With HSE06+D3, we obtain for orthorhombic barium hydride a calculated energy band gap of 3.71 eV.
With HSE, we obtain for Nb2MoS6 (C2/m) a calculated energy band gap of 0.00 eV.
Calculations on Cu2GaInS4 (I-42m) with r2SCANh yield a calculated energy band gap of 1.26 eV.
Calculations on Ge4MgSe5 (R-3m) with HSE yield a calculated energy band gap of 0.54 eV.
Calculations on C12H24N10O8Zn (P-1) with HSE yield a calculated energy band gap of 4.20 eV.
Calculations on Ge6Pt6Ti (P6/mmm) with HSE yield a calculated energy band gap of 0.00 eV.
With HSE, we obtain for CuHg2InTe4 (Cm) (+2.4% biaxial strain in the (010) plane) a calculated energy band gap of 0.17 eV.
Calculations on TaRh (Pmma) with HSEsol+SOC yield a calculated energy band gap of 0.00 eV. Experiment gives TaRh (phase not stated) a band gap of 0 eV (a metal, no gap).